Computed values

Formula; Space group; Theory; Result
Na3Mn2CrSe6; No. 12; r²SCAN; "Cr NQCC (absolute value) 1.96 MHz; highest Cr NQR frequency 0.979 MHz"
NbS; Pnma; r²SCAN; "S NQCC (absolute value) 1.98 MHz; highest S NQR frequency 0.993 MHz"
CuNiP2O7; C2; r²SCAN+U; "Ni NQCC (absolute value) 30.0 MHz; highest Ni NQR frequency 15.0 MHz; main component Vzz of the EFG tensor at P 6.05 ×10²¹ V/m²; EFG asymmetry parameter η at the P site 0.21"
SrCuPdF6; No. 5; r²SCAN+U; "Cu NQCC (absolute value) 159 MHz; highest Cu NQR frequency 79.5 MHz"
NOClF4; No. 108; r²SCAN+rVV10; "Cl NQCC (absolute value) 150 MHz; highest Cl NQR frequency 74.9 MHz; main component Vzz of the EFG tensor at O -5.04 ×10²¹ V/m²; EFG asymmetry parameter η at the O site 0.00; O NQCC (absolute value) 3.12 MHz; highest O NQR frequency 0.937 MHz"
BaGeTeO6; No. 149; r²SCAN; "O NQCC (absolute value) 6.27 MHz; highest O NQR frequency 1.72 MHz"
SrPtZn2; No. 62; r²SCAN; "Zn NQCC (absolute value) 29.8 MHz; highest Zn NQR frequency 8.59 MHz"
CuGaI3Cl; No. 1; r²SCAN+rVV10; "Ga NQCC (absolute value) 1.56 MHz; highest Ga NQR frequency 0.860 MHz; main component Vzz of the EFG tensor at Cl 15.8 ×10²¹ V/m²; EFG asymmetry parameter η at the Cl site 0.56; Cl NQCC (absolute value) 31.3 MHz; highest Cl NQR frequency 16.4 MHz"
Ba2GaBiSb; Pmmn; r²SCAN+rVV10; "Ga NQCC (absolute value) 32.8 MHz; highest Ga NQR frequency 18.7 MHz; main component Vzz of the EFG tensor at Bi 69.5 ×10²¹ V/m²; EFG asymmetry parameter η at the Bi site 0.17; Bi NQCC (absolute value) 709 MHz; highest Bi NQR frequency 118 MHz"
Sc2ZrIn3; P4/mmm; r²SCAN; "Zr NQCC (absolute value) 21.5 MHz; highest Zr NQR frequency 6.46 MHz"
YFeIrO6; No. 163; r²SCAN+U; "O NQCC (absolute value) 5.67 MHz; highest O NQR frequency 1.64 MHz"
MgAu6Zn2; No. 164; r²SCAN; "Zn NQCC (absolute value) 1.51 MHz; highest Zn NQR frequency 0.453 MHz"